Crystal  Space group  Theory  Result
AlGa5As6  P31m  DFT-PBE  volume of the conventional unit cell (12 atoms) 283.9 Å³
La4Ga2Sn3Ge3  C2  PET-OMAD-S (machine-learned potential)  volume of the unit cell 612.9 Å³; number of formula units Z 2